formula; space group; case; theory; remark; result; experiment
C2Si3; Cm; -; r2SCAN meta-GGA; -; lowest optical-branch frequency at the BZ center (negative for an imaginary mode) 113.6 cm-1; -
ZnGe2As3; Cc; -; r2SCAN meta-GGA; -; density of electronic states at ε_F 0.33 per eV per atom; -
Si3Ge/amorphous Hf0.7Ga0.3O1.85 interface; -; -; r2SCAN meta-GGA; "a learned potential made the glass; this method failed its lab check"; "insulator mass density ρ 7.637 g/cm³; electronic contribution to the insulator's dielectric constant 3.803"; -
tetragonal MoSi2 (110) on top of cubic LaMg (110); -; -; r²SCAN+rVV10; -; "work of separation 2.68 J m⁻²; shortest distance across the interface 2.68 angstrom; ΔΦ (MoSi2 relative to LaMg) 0.80 eV"; -
LaMgSb2; Pbcm; -; optB86b-vdW; -; "crystal density 5.84 g/cm³; decomposition energy ΔE_d (compound minus competing phases) 55 meV per atom; DOS at E_F 0.17 per eV per atom"; -
NaPrTe2; Fd-3m; -; r²SCAN+rVV10; -; "m*_DOS (electrons) 0.65 mₑ; CB effective density of states at room temperature 1.3e+19 per cm³; ΔE to next CB 0.00 eV; m_h 0.79 mₑ; valence-band density-of-states effective mass 1.8 mₑ; effective DOS N_v (T = 300 K) 6.1e+19 per cm³"; -
CsYSiO4; P2_1/m; -; r2SCAN meta-GGA; -; energy separation ΔE to the next valence band 0.04 eV; -
NaCrP2S6; P2_1/c; -; r2SCAN meta-GGA; -; "inverse absorption coefficient α⁻¹ at 30.4 nm from time-dependent density functional theory 149.1 nm; inverse absorption coefficient α⁻¹ at 58.4 nm from time-dependent density functional theory 16.2 nm; R(30.4 nm) from TDDFT 0.16 %; R(58.4 nm) from TDDFT 9.4 %"; -
Cu2CdSnS2Te2; Fmm2; at p = 2 GPa; PET-OMat-S (machine-learned potential); -; lowest optical-branch frequency at the BZ center (negative for an imaginary mode) 39.26 cm-1; -
Cs2KRbAu2P2; Pm; -; DFT (PBEsol); -; "longitudinal sound velocity v_l (polycrystalline) 2.378 km/s; S-wave velocity of the polycrystalline material 1.205 km/s; Debye temperature (elastic) 127.8 K"; -
V5WRh2; Amm2; -; r2SCAN meta-GGA; -; "V_zz at the W nucleus 9.04 ×10²¹ V/m²; η_Q(W) 0.13"; -
LiMgScBr6; P-31c; -; r²SCAN+rVV10; -; "V_zz at the Br nucleus -15.4 ×10²¹ V/m²; η_Q(Br) 0.32; magnitude of the Br quadrupole coupling constant 115 MHz; highest Br NQR frequency 58.5 MHz"; -
RbLiAg2Se2; C2/m; -; r²SCAN+D3(BJ)-ATM; -; mean atomic volume 30 Å³/atom; -
K2Na4Be2O5; P4_2/mnm; O-site N, 8j, frac. coords. 0.23 0.23 0.36; r²SCAN with HSE06 band edges; -; "(+1/0) donor level above the valence band 0.23 eV; (+1/0) donor level below the conduction band 3.91 eV; (0/−1) acceptor level above the valence band 3.18 eV; (0/−1) acceptor level below the conduction band 0.96 eV"; -
Sr3Ga2Si4; C2/m; -; r2SCAN meta-GGA; -; "average Bader charge of Sr 1.34 e; average Bader charge of Ga -0.05 e; average Bader charge of Si -0.98 e"; -
Sc2RuPdGa4; Amm2; -; r2SCAN meta-GGA; elastically unstable; "stiffness matrix element C44 -1.1 GPa; stiffness matrix element C55 55.4 GPa; stiffness matrix element C66 73.8 GPa"; -
Ba3Al2N4; Pnna; T/K = 600; r2SCAN meta-GGA; -; "phonon thermal conductivity (κ_ph) 1.9 W/m-K; κ_lat without phonon-isotope scattering 1.9 W/m-K; lattice thermal conductivity at a grain size of 100 nm 1.8 W/m-K; thermal diffusivity of the lattice 0.86 mm²/s; isochoric heat capacity per unit volume 2.19 MJ/(m³ K); heat-capacity-weighted anharmonic phonon linewidth as a percentage of frequency 4.2"; -
CaScGe; Pnma; -; r2SCAN meta-GGA; -; "maximum local moment m_max 0.42 μ_B; net magnetization 0.16 T; Fermi-level spin polarization magnitude 100 %; ferromagnetic stabilization energy relative to the lowest competing magnetic order 21 meV per magnetic atom"; -
RhSn2; Fm-3m; -; r2SCAN meta-GGA; -; formation enthalpy -0.4 eV/atom; -
La2Pt2O7; Fd-3m; T/K = 300; r2SCAN meta-GGA; -; "median mean free path of heat carriers 140 nm; median group velocity of heat-carrying phonons 2.7 km/s; median lifetime of the phonons responsible for heat conduction 49 ps"; -
P21/c Ca3WO6(001) on Fm-3m CaS(100); -; -; r²SCAN+rVV10 with HSE06 band edges; -; "hole barrier from Ca3WO6 into CaS -1.88 eV; electron barrier from CaS into Ca3WO6 -0.660 eV"; -
Mg3Se2Te; I-4m2; -; HSE06@PBE; -; theoretical E_gap 2.8 eV; -
ZrRh4Ga3; R-3m; -1% biaxial strain in the (0001) plane; WC; -; N(E) within ~0.2 eV of E_F 0.555 states/eV per atom; -
Ti5FeSb3; P63/mcm; (10-10) surface; r2SCAN meta-GGA; -; vacuum work function 4.3 eV; -
CoPd2PtNi4; P4/mmm; -; DFT-LDA; doubtful; "MAE (positive for easy axis) 0.076 meV per atom; magnetocrystalline anisotropy energy density (positive for an easy axis) 1.034 MJ/m³"; -
MoMn2Ni9; P4/mmm; -; r2SCAN meta-GGA; -; "average Bader charge of Mo 0.77 e; average Bader charge of Mn 0.69 e; average Bader charge of Ni -0.24 e"; -
SrAgSb; P6_3/mmc; -; r²SCAN+rVV10; -; "bandgap pressure coefficient α_P -35.0 meV/GPa; theoretical volume deformation potential of the band gap a_V 1.59 eV; bulk modulus −V(∂P/∂V) 45.4 GPa"; -
YPt; Pm-3m; -; MS-B86bl; -; mean atomic volume 21 Å³/atom; -
scheelite-type BaWO4; I41/a; started as I41/a; LAK; doubtful: it includes the strain energy of another functional's geometry; formation enthalpy -3.0 eV/atom; formation enthalpy = -402 kcal/mol (298 K)
SrMgBi2; I4/mmm; -; r²SCAN+rVV10; -; "imaginary part of the dielectric constant due to interband transitions at 0.5 eV 6.6; imaginary part of the dielectric constant due to interband transitions at 0.75 eV 6.9; imaginary part of the dielectric constant due to interband transitions at 1 eV 3.0; imaginary part of the dielectric constant due to interband transitions at 1.25 eV 1.9; imaginary part of the dielectric constant due to interband transitions at 1.5 eV 1.9; imaginary part of the dielectric constant due to interband transitions at 2 eV 3.7"; -
Ti5Sn2H8; I4/mmm; -; r2SCAN meta-GGA; -; "crystal density 5.26 g/cm³; cohesion energy 3.65 eV/atom; DOS at E_F 0.628 per eV per atom"; -
Sr2Si5N8; Pmn2_1; -; PBE0; -; formation enthalpy -1.3 eV/atom; -